Calculated properties

[r²SCAN] K1 O7 V3 (C2/m): phonon mean free path at 50% cumulative lattice thermal conductivity at room temperature (BTE, r2SCAN) = 14.4 nm, four-phonon scattering fraction for heat-carrying modes at room temperature from the Boltzmann transport equation with r2SCAN = 8.0 %
[r²SCAN] GeSi (P-3m1): first moment of the normalized germanium partial phonon density of states = 197 cm-1, first moment of the normalized silicon partial phonon density of states = 326 cm-1
[r²SCAN] Cu1 Ga2 Zr2 (P4/mbm): average volume of zirconium atoms by Bader partitioning = 16.0 Å^3, average volume of copper atoms by Bader partitioning = 17.8 Å^3, average volume of gallium atoms by Bader partitioning = 19.0 Å^3
[PBEsol+DMFT] Hf4 Rh1 Zn1 (P4/mmm): largest screened d-shell local moment in the paramagnetic phase = 0.064 μB, largest instantaneous d-electron local moment = 1.219 μB, mass enhancement factor = 1.023
[r2SCAN+U] NiAu2GaO6 (C2/c), at 300 K: cubic force at classical thermal amplitudes (% of harmonic) = 13, percent of heat-carrying phonon scattering due to four-phonon processes = 4, percentage of lattice thermal conductivity from wave-like tunnelling = 2
[r²SCAN] MoPt2 (Cmcm): average QTAIM charge of Mo = 1.08 e, average QTAIM charge of Pt = -0.54 e
[rev-vdW-DF2] Ga1 In1 S2 (Cm) (remark: doubtful: it relaxed to a cell whose proportions differ from the given one's by over 8%): lowest ω_opt(Γ) (< 0 if imaginary) = 78.43 cm-1
[GGA-PBEsol] Ca3 S4 Sr1 (P4/mmm), -1.5% [110] uniaxial strain: lowest ω_opt(Γ) (< 0 if imaginary) = 71.92 cm-1, mean electronic dielectric constant ε∞ = 5.142, n_avg (long-wavelength limit, mean over directions) = 2.268